Simulation summary

At the r2SCAN+rVV10 level, Br3 H1 S3 Zr2 (space group Cm, no. 8) shows a total magnetic moment per formula unit of 0.00 μB. According to r2SCAN meta-GGA, Ni2 Si1 W1 (space group P3m1, no. 156) has a total magnetic moment of 0.51 μB per formula unit. At the r2SCAN meta-GGA level, Cu5 Ga1 (space group Pmmn, no. 59) shows a total spin moment of 0.00 μB/formula unit. According to r2SCAN meta-GGA, Bi1 Er1 Pd1 (space group F-43m, no. 216) (remark: other calculations of this phase find no net moment) has a total magnetic moment of 2.89 μB/formula unit. According to GAM, S3 Se5 Ti3 V1 (space group P3m1, no. 156) (remark: another spin order may be lower) has a net moment per formula unit of 1.06 μB. According to r2SCAN+rVV10, N1 Nb1 Te1 (space group P4/nmm, no. 129) (remark: the magnetic order is undecided) has a net magnetic moment of 0.17 μB/formula unit. According to WC, Ba1 F6 V1 (space group R-3, no. 148) (remark: another spin order may be lower) has a net magnetic moment of 1.00 μB/formula unit. According to r2SCAN meta-GGA, Mg2Co2Ga (space group Immm) (remark: other calculations of this phase find no net moment) has a net moment per formula unit of 1.71 μB. At the DFT (PBE) level, rhombohedral perovskite lanthanum chromium oxide (remark: not the ground state) shows a net magnetic moment of 3.0 μB per formula unit. According to r2SCAN meta-GGA, Sc1 Tc1 Zn1 Zr1 (space group F-43m, no. 216) has a net moment of 0.00 μB/formula unit. At the r2SCAN meta-GGA level, Co5 Ni2 Pt5 (space group P2<sub>1</sub>/m, no. 11) shows a net magnetic moment of 14.09 μB per formula unit. At the r2SCAN meta-GGA level, ZnScGaZrN4 (space group R3m) shows a net magnetic moment of 0.00 μB/formula unit. At the MS-B86bl level, Hf6MnAs2 (space group P-62m) (remark: other calculations of this phase find no net moment) shows a total magnetic moment of 1.55 μB per formula unit. At the r2SCAN+rVV10 level, Ir1 Rh1 Ta2 Te4 (space group P-1, no. 2) shows a net moment m per formula unit of 0.00 μB. According to r2SCAN meta-GGA, Co4 Pt1 (space group P-3m1, no. 164) has a total spin moment of 7.62 μB per formula unit. According to r2SCAN meta-GGA, thallium copper carbonate (space group P2<sub>1</sub>/c, no. 14) has a magnetic moment per formula unit of 0.00 μB. According to r2SCAN meta-GGA, Sr3SiO5 (space group P4/ncc) has a total magnetic moment per formula unit of 0.00 μB. At the r2SCAN+rVV10 level, Hf3MoAs6 (space group P4/nmm) shows a magnetic moment of 0.00 μB/formula unit. At the r2SCAN+U level, vanadyl difluoride (space group P1, no. 1) shows a magnetic moment per formula unit of 1.0 μB. According to DFT (PBE), Ga5 Li13 (space group Amm2, no. 38) has a net magnetic moment of 0.00 μB/formula unit. At the r2SCAN meta-GGA level, Fe1 Ru2 Si1 (space group R-3m, no. 166) shows a total spin moment of 0.00 μB per formula unit. According to r2SCAN+rVV10, TiO2-II (space group Pbcn) has a total magnetic moment of 0.00 μB/formula unit. At the mBEEF level, LaCoRhPt3 (space group Imma) (remark: not the ground state) shows a magnetic moment of 2.56 μB/formula unit. At the r2SCAN meta-GGA level, iron trialuminide (space group P4/mmm, no. 123) shows a total magnetic moment of 0.00 μB/formula unit. According to r2SCANh, Ce1 Ru2 Si2 (space group I4/mmm, no. 139) (remark: in its own antiferromagnetic order) has a total magnetic moment of 0.00 μB/formula unit. At the r2SCAN meta-GGA level, lanthanum trifluoride (space group P6<sub>3</sub>/m, no. 176) shows a magnetic moment of 0.00 μB per formula unit. At the r2SCAN meta-GGA level, Al72 N24 O71 Po1 (space group Cm, no. 8) shows a magnetic moment of 0.00 μB per formula unit. According to r2SCAN+rVV10, Pb1 S7 Ta2 (space group P2<sub>1</sub>/m, no. 11) has a total magnetic moment per formula unit of 0.00 μB. According to r2SCAN meta-GGA, B2 Ga1 Rh5 Ti2 (space group P4/mbm, no. 127) has a total spin moment of 0.00 μB/formula unit. According to r2SCAN+rVV10, As2 Ca6 Se5 Zn2 (space group R-3m, no. 166) has a total spin moment per formula unit of 0.00 μB. According to DFT (PBE), Fe3 Pd5 (space group Pmm2, no. 25) (remark: another spin order may be lower) has a net magnetic moment of 10.48 μB/formula unit. According to DFT (PBE), L10 TaIr has a magnetic moment of 0.00 μB/formula unit.